{"formula": "Cs3Li2PuBr8", "sg": "P-3m1", "xc": "r²SCAN+U", "E_above_hull [meV atom⁻¹]": 61, "ρ [g/cm³]": 3.98}
{"formula": "Ba3HfZr2O9", "sg": "P-3m1", "xc": "r2SCAN", "E_above_hull [meV atom⁻¹]": 0.0, "energy of cohesion [eV per atom]": 6.91, "ρ [g/cm³]": 6.87, "formation enthalpy with spin-orbit coupling [eV per atom]": -3.615}
{"formula": "CaAl2As2O7", "sg": "R32", "xc": "r2SCAN", "E_above_hull [meV atom⁻¹]": 18, "energy of cohesion [eV per atom]": 5.41, "ρ [g/cm³]": 3.41}
{"formula": "Ag2NpO4", "sg": "C2/m", "xc": "r2SCAN", "E_above_hull [meV atom⁻¹]": 0.0, "energy of cohesion [eV per atom]": 4.86, "ρ [g/cm³]": 8.27, "formation enthalpy with spin-orbit coupling [eV per atom]": -1.828}
{"formula": "perovskite LaTmO3", "xc": "r2SCAN", "remark": "4f levels left out", "E_above_hull [meV atom⁻¹]": 0.0, "ρ [g/cm³]": 8.03}
{"formula": "Ba(NH3)2Br2", "sg": "R-3m", "xc": "r²SCAN+rVV10", "E_above_hull [meV atom⁻¹]": 0.0, "energy of cohesion [eV per atom]": 3.60, "ρ [g/cm³]": 3.53}
{"formula": "ScPO4", "sg": "P6_3mc", "xc": "r2SCAN", "E_above_hull [meV atom⁻¹]": 153, "energy of cohesion [eV per atom]": 6.14, "ρ [g/cm³]": 1.79, "experiment": "ScPO4 (tetragonal, I41/amd): density 3.7 g/cm³"}
{"formula": "InGeWO6", "sg": "P4_2nm", "xc": "r²SCAN+U", "E_above_hull [meV atom⁻¹]": 35, "ρ [g/cm³]": 7.80}
{"formula": "Ac2TiN3H", "sg": "Immm", "xc": "r2SCAN", "E_above_hull [meV atom⁻¹]": 4, "energy of cohesion [eV per atom]": 5.43, "ρ [g/cm³]": 8.65, "formation enthalpy with spin-orbit coupling [eV per atom]": -1.365}
{"formula": "Na2UPuBr8", "sg": "P2/m", "xc": "r²SCAN+U", "E_above_hull [meV atom⁻¹]": 30, "ρ [g/cm³]": 4.66}
{"formula": "CsPrSiO4", "sg": "P2_1/m", "xc": "r2SCAN", "remark": "4f levels left out", "E_above_hull [meV atom⁻¹]": 15, "ρ [g/cm³]": 4.73}
{"formula": "UHBr2", "sg": "P6_3/mmc", "xc": "r²SCAN+rVV10", "E_above_hull [meV atom⁻¹]": 0.0, "energy of cohesion [eV per atom]": 4.19, "ρ [g/cm³]": 6.91, "formation enthalpy with spin-orbit coupling [eV per atom]": -1.331}
{"formula": "NaLiTeS3", "sg": "P2_1/m", "xc": "r2SCAN", "E_above_hull [meV atom⁻¹]": 73, "energy of cohesion [eV per atom]": 3.03, "ρ [g/cm³]": 3.13, "formation enthalpy with spin-orbit coupling [eV per atom]": -0.726}
{"formula": "RbCdFeCl5", "sg": "C2/c", "xc": "r²SCAN+U+rVV10", "E_above_hull [meV atom⁻¹]": 51, "ρ [g/cm³]": 3.22}
{"formula": "CsK3As2O5", "sg": "Cm", "xc": "r2SCAN", "E_above_hull [meV atom⁻¹]": 43, "energy of cohesion [eV per atom]": 3.81, "ρ [g/cm³]": 3.51}
{"formula": "LiSbSiO5", "sg": "C2/c", "xc": "r2SCAN", "E_above_hull [meV atom⁻¹]": 2, "energy of cohesion [eV per atom]": 5.16, "ρ [g/cm³]": 4.24, "formation enthalpy with spin-orbit coupling [eV per atom]": -2.284}
{"formula": "Fr2KBr3", "sg": "P-3m1", "xc": "r²SCAN+rVV10", "E_above_hull [meV atom⁻¹]": 49, "ρ [g/cm³]": 4.52, "formation enthalpy with spin-orbit coupling [eV per atom]": -1.939}
{"formula": "Na2BaPbO4", "sg": "I-42m", "xc": "r2SCAN", "E_above_hull [meV atom⁻¹]": 48, "energy of cohesion [eV per atom]": 4.06, "ρ [g/cm³]": 5.70, "formation enthalpy with spin-orbit coupling [eV per atom]": -1.739}
{"formula": "Na2NpI6", "sg": "R-3", "xc": "r²SCAN+rVV10", "E_above_hull [meV atom⁻¹]": 0.0, "energy of cohesion [eV per atom]": 3.06, "ρ [g/cm³]": 4.90, "formation enthalpy with spin-orbit coupling [eV per atom]": -1.279}
{"formula": "TaNbFe2Sb2", "sg": "Pm", "xc": "r2SCAN", "E_above_hull [meV atom⁻¹]": 0.0, "energy of cohesion [eV per atom]": 5.02, "ρ [g/cm³]": 10.07, "formation enthalpy with spin-orbit coupling [eV per atom]": -0.219}
{"formula": "Rb2TbHoTe4", "sg": "P2/m", "xc": "r²SCAN+rVV10", "remark": "4f levels left out", "E_above_hull [meV atom⁻¹]": 0.0, "ρ [g/cm³]": 5.70, "formation enthalpy with spin-orbit coupling [eV per atom]": -1.635}
{"formula": "SrBi4S7", "sg": "Cm", "xc": "r²SCAN+rVV10", "E_above_hull [meV atom⁻¹]": 36, "energy of cohesion [eV per atom]": 3.57, "ρ [g/cm³]": 6.02, "formation enthalpy with spin-orbit coupling [eV per atom]": -0.656}
{"formula": "CaBi2O4", "sg": "Cm", "xc": "r2SCAN", "E_above_hull [meV atom⁻¹]": 112, "energy of cohesion [eV per atom]": 4.34, "ρ [g/cm³]": 7.22, "formation enthalpy with spin-orbit coupling [eV per atom]": -1.640}
{"formula": "Cs3K3CaBr8", "sg": "R-3m", "xc": "r²SCAN+rVV10", "E_above_hull [meV atom⁻¹]": 38, "energy of cohesion [eV per atom]": 3.33, "ρ [g/cm³]": 3.16}